## tetragonal Mg$_{5}$S$_{4}$Te (I-4m2, No. 119)
LDA (VWN) results
computed smallest direct gap: 1.784 eV

## LaAu2ZnAl2 (P-3m1)
DFT (r2SCAN) results
electrons per atom (filled shells, Zn 3d): 10
band centre from the Fermi level (filled shells, Zn 3d): -7.94 eV
electrons per atom (filled shells, Al 3p): 2.6
band centre from the Fermi level (filled shells, Al 3p): -3.41 eV

## tetragonal Ba$_{2}$IrPd$_{3}$Sn$_{4}$ (P-4m2, No. 115)
DFT (r2SCAN) results
states at the Fermi level: 0.53 per eV per atom

## orthorhombic ScUTe$_{3}$ (Cmcm, No. 63)
r²SCAN+rVV10 results
states at the Fermi level: 0.14 per eV per atom

## monoclinic CsAuI$_{2}$Br$_{2}$ (P2$_{1}$/c, No. 14)
r²SCAN+rVV10 results
volume: 38 Å³ per atom

## monoclinic BaV$_{2}$O$_{6}$ (C2/m, No. 12), valence-band holes
HSE06 + SOC results
remark: The holes are so heavy that they may hop rather than move in bands, which the calculation assumes
Seebeck coefficient at 300 K (doping 1e+18 per cm³): 806 μV/K
Seebeck coefficient at 300 K (doping 1e+19 per cm³): 608 μV/K
Seebeck coefficient at 300 K (doping 1e+20 per cm³): 410 μV/K
Seebeck coefficient at 300 K (doping 1e+21 per cm³): 214 μV/K

## Rb2MgGeBr6 (Fm-3m)
r²SCAN+rVV10 results
computed least direct gap: 3.14 eV

## HfZrO$_{4}$ (Pc, No. 7), Ta replacing Hf paired with La replacing Hf, an ordered alloy
DFT (r2SCAN) results
remark: the host may rearrange around La_Hf–Ta_Hf(+2)
transition level above valence band (+2/+1): -0.14 eV